According to DFT (r2SCAN), Ti4Cr2C3As3 in C2/c has a states at the Fermi level of 0.51 per eV per atom.